DFT results

## GeReF8 in P4/mmm
r²SCAN+rVV10 results
formation energy: -2.33 eV per atom

## L12 LuPt3
DFT (r2SCAN) results
phonon-limited resistivity at 300 K: 15.3 μΩ cm

## KNaAl2S4 in I-4
r²SCAN+rVV10 results
volume: 23.2 Å³ per atom

## NaLiN in I4/mmm
r²SCAN+rVV10 results
largest atomic moment: 0.27 μB
magnetisation: 0.10 T
size of the spin polarisation at Fermi level: 23 %
lead of parallel spins over the best other order: 6 meV per magnetic atom

## rock-salt CaS in Fm-3m, no. 225
DFT-PBE results
calculated smallest direct gap: 3.110 eV
measured: smallest direct gap = 5.34 eV (NaCl structure, 2 K, at X)

## LaN2 in Immm, no. 71
DFT-PBEsol results
density: 6.13 g/cm³
states at Fermi level: 0.63 per eV per atom

## CsCuMgS2 in I-4m2, no. 119
DFT (r2SCAN) results
electronic permittivity: 4.52
lowest optical vibration: 60 cm⁻¹
highest vibration at Γ, with the longitudinal shift: 391 cm⁻¹
frequency of Cu in step with its own copies: 97 cm⁻¹

## K2AuAs in Cmcm
hybrid DFT (HSE06) results
remark: without LO-TO splitting
highest zone-center phonon: 212 cm⁻¹

## MnO5V3 in P-1, no. 2
r²SCAN+U results
largest atomic moment: 3.94 μB
lead of parallel spins over the best other order: -106 meV per magnetic atom

## B2 WMo in Pm-3m
DFT (LDA) results
elastic constant C44: 131.1 GPa
Poisson's ratio (Hill average): 0.298
longitudinal speed of sound in a polycrystal: 5.772 km/s
transverse speed of sound in a polycrystal: 3.094 km/s
elastic Debye temperature: 415.6 K

## AsBi3Y4 in Pm-3m, no. 221
DFT-PBEsol results
bulk modulus: 64 GPa

## AgMo in Pmma, no. 51
DFT (r2SCAN) results
lowest optical phonon at the zone centre (negative if imaginary): -123.2 cm⁻¹